Computed values

Compound & Symmetry & Case & Theory & Remark & Result \\
\hline
K₂CuCl₃ (potassium trichlorocuprate(I)) & Pnma & hole transport & r2SCAN + spin-orbit coupling & The holes are so heavy that they may hop rather than move in bands, which the calculation assumes & Seebeck coefficient at 300 K and a carrier concentration of 1e+18 cm⁻³ 755 μV/K; Seebeck coefficient at 300 K and a carrier concentration of 1e+19 cm⁻³ 557 μV/K; Seebeck coefficient at 300 K and a carrier concentration of 1e+20 cm⁻³ 358 μV/K; Seebeck coefficient at 300 K and a carrier concentration of 1e+21 cm⁻³ 155 μV/K \\
(Al₂O₃)₀.₄₁₉(SiO₂)₀.₅₂₉(P₂O₅)₀.₀₅₁ glass & - & - & r2SCAN+rVV10 & a learned potential made the glass & harmonic specific heat at 500 K 0.990 J/(g K); harmonic specific heat at 600 K 1.05 J/(g K) \\
Zn₂GaAl & C2/m & pressurized to 4 GPa & DFT (r2SCAN) & - & cell parameter a 9.156 Å; cell length b 2.768 Å; length of lattice vector c 4.747 Å; density 6.372 g/cm³; average nearest-neighbor distance ⟨d_NN⟩ 2.729 Å; distance from aluminum to the closest atom in its first coordination shell 2.740 Å \\
SrBi₂S₄ & R3̄m & - & r2SCAN+rVV10 & - & enthalpy of formation -0.99 eV/atom \\
Sm₄Ge₃S₁₂ & R3c & - & DFT (r2SCAN) & - & elastic modulus c11 70.5 GPa; elastic modulus c12 56.1 GPa; elastic modulus c13 39.7 GPa; elastic modulus c33 105 GPa; elastic modulus c44 22.3 GPa; elastic modulus c14 6.8 GPa \\
PbMnInCl5 & C2/c & - & r2SCAN+U+rVV10 & - & hole effective mass at 8° from [101] 6.5 m_0; b-axis hole effective mass 9.4 m_0; hole effective mass at 2° from [101̄] 20 m_0 \\
Ta3WIr4 & Pmmm & (112) surface, ending in Ta3WIr4 over Ta3WIr4 & DFT (r2SCAN) & - & outward displacement of the outermost Ta atoms relative to the slab centre 0.04 Å; outward displacement of the outermost W atoms relative to the slab centre 0.00 Å \\
Li₂CdNiF₆ & R3 & - & r2SCAN+U & - & E_above_hull 37 meV per atom; density 4.51 g/cm³ \\
Y₂CuSi & P2₁/m & - & DFT (r2SCAN) & - & elastic modulus c44 57.4 GPa; elastic modulus c55 38.3 GPa; elastic modulus c66 58.6 GPa; elastic modulus c15 -4.6 GPa; elastic modulus c25 -3.0 GPa; elastic modulus c35 10.9 GPa \\
Mn3PtO8 & R-3m & - & r2SCAN+U+rVV10 & - & N_v at 300 K 1.9e+20 per cm³; energy separation to the next valence band of the same spin 0.10 eV; absolute energy difference between the majority- and minority-spin VBMs 0.29 eV \\
ScTi₃Sb₄ & P3̄m1 & - & r2SCAN+rVV10 & - & volume 22.6 Å3/atom \\
ZrGe₂Si₃N₈ & Imm2 & neutral nitrogen monovacancy (V_N) (next to 1 Ge, 2 Si and 1 Zr), 28-atom simulation cell, with respect to the elemental phases & DFT (r2SCAN) & - & E_form 3.30 eV \\